Computed values

Ca3GaAsO3 (No. 194)
functional: r2SCAN+D4
harmonic mean of the directional hole effective masses: 0.647 m₀

Cd4GeSiO8 (No. 10), +2.4% (010) biaxial strain, out-of-plane dimension fixed
functional: MGGAC
harmonic mean of the directional hole effective masses: 2.260 m₀

gamma-H4NBr (No. 129)
functional: rev-vdW-DF2
remark: doubtful
harmonic mean of the directional hole effective masses: 1.192 m₀

Hf2NbIrO8 (Cmm2)
functional: r2SCAN
harmonic mean of the directional hole effective masses: 1.678 m₀

SiO2 (No. 182), uniaxial strain ε = -1.6% along [11-20]
functional: TASK
remark: doubtful
harmonic mean of the directional hole effective masses: 1.686 m₀

Be2Cd2SeTe3 (No. 42)
functional: MVS
harmonic mean of the directional hole effective masses: 0.367 m₀

CaSc2O4 (No. 62), uniaxial strain ε = +1.5% along [010]
functional: PBEsol
harmonic mean of the directional hole effective masses: 1.728 m₀
E_strain: 2.294 meV/atom
σ (uniaxial, tension positive): 4.356 GPa

Sb4TeSe3Cl4 (P3m1), on the lattice of Sb4TeSe3Br4
functional: rVV10
harmonic mean of the directional hole effective masses: 0.901 m₀

BaIn2Te2Se2 (No. 5)
functional: r2SCAN
remark: doubtful
harmonic mean of the directional hole effective masses: 0.882 m₀

Ga2AlPAs2 (No. 156)
functional: r2SCAN
harmonic mean of the directional hole effective masses: 0.183 m₀

InGa3AlP5 (No. 160)
functional: rev-vdW-DF2
harmonic mean of the directional hole effective masses: 0.275 m₀

SnPb2TeO4Br2 (No. 38), ε_biax = +1.2% in the (100) plane
functional: PBEsol
harmonic mean of the directional hole effective masses: 1.003 m₀
E_strain: 1.684 meV/atom
mean biaxial stress (tension positive): 1.114 GPa